LaZn2Ge2 (P-3m1) was studied in PBEsol, where its unit-cell volume (Z = 1) equals 106.5 Å³. lanthanum oxyselenide (La2O2Se) (P-3m1) was studied in PBEsol, where its unit cell volume (5 atoms) equals 100.5 Å³. Within r2SCAN, PtAu7In2 (Pm) is found to have a volume of the unit cell of 178.5 Å³ and a number of atoms in the cell of 10. Ni3Sn (P63/mmc) was studied in PET-MAD-S 1.6 (machine-learned potential), where its volume of the unit cell equals 100.2 Å³ and its number of atoms in the cell equals 8. Within r2SCAN, rock-salt ScS (Fm-3m) is found to have a cell volume V (Z = 4) of 142.0 Å³. Within r2SCAN, HfPd2Au4 (C2/m) is found to have a conventional cell volume of 237.7 Å³ and a number of formula units Z of 2. magnesium aluminate (MgAl2O4) (P3m1) was studied in r2SCAN, where its volume of the unit cell equals 397.3 Å³ and its number of atoms in the cell equals 42. FrKNaP (P-3m1) was studied in r²SCAN+D3(BJ)+SOC (remark: doubtful: it relaxed to a cell whose proportions differ from the given one's by over 8%), where its unit-cell volume equals 287.0 Å³ and its number of atoms in the cell equals 8. Within r2SCAN, strontium tellurate (SrTeO4) (Pbcn) is found to have a volume of the unit cell (Z = 4) of 369.4 Å³. YTaMoW3 (R3m) was studied in MACE-MPA-0 (machine-learned potential), where its unit cell volume (hexagonal axes, Z = 3) equals 334.4 Å³. Hf2Ti2CN3 (P-3m1) was studied in OFR2, where its cell volume (8 atoms) equals 85.60 Å³. Within r2SCAN, Y2ScInN (P4/mmm) is found to have a conventional cell volume of 104.0 Å³ and a number of atoms in the cell of 5. Within PBEsol, ZrGe3O8 (Cmmm) is found to have a volume of the unit cell (Z = 2) of 246.7 Å³. TiRhPdSn (I-4m2) was studied in r2SCAN, where its unit cell volume (8 atoms) equals 127.8 Å³. Within r²SCAN+rVV10, SnO (Pmn21) is found to have a unit cell volume (Z = 2) of 76.12 Å³. Within r²SCAN+rVV10, RbInTe2 (I4/mcm) is found to have a volume of the unit cell (16 atoms) of 577.8 Å³. Within rVV10, C4H5BrN2O (P-1) is found to have a volume of the conventional unit cell (Z = 2) of 280.5 Å³. Within PBE, CuAl3 (I4/mmm) is found to have a unit cell volume of 122.0 Å³, a number of atoms in the cell of 8 and a volume per atom of 15.25 Å³. Sc3PdCu8 (P3m1) was studied in r2SCAN, where its unit cell volume equals 169.2 Å³ and its number of atoms in the cell equals 12. ScCo2As (Fm-3m) was studied in r2SCAN, where its unit-cell volume (Z = 4) equals 209.3 Å³ and its volume per atom equals 13.08 Å³. Within BEEF-vdW, Li4PtO4 (I4/m) (remark: doubtful: it relaxed to a cell whose proportions differ from the given one's by over 8%) is found to have a unit cell volume (Z = 2) of 192.4 Å³. Within r²SCAN+rVV10, potassium tetracyanoplatinate(II) (K2Pt(CN)4) (Pccn) is found to have a volume of the unit cell (Z = 4) of 825.0 Å³. Within r2SCAN, Hf2ZrO6 (P-62m) is found to have a cell volume V of 88.74 Å³, a number of formula units Z of 1 and a volume per atom of 9.860 Å³. UAu2 (P6/mmm) was studied in PBEsol (remark: not the ground state), where its unit cell volume (3 atoms) equals 58.07 Å³.